Ca1 Cu2 In1 [Pmma] / DFT-PBEsol / volume of the conventional unit cell (8 atoms): 148.9 Å³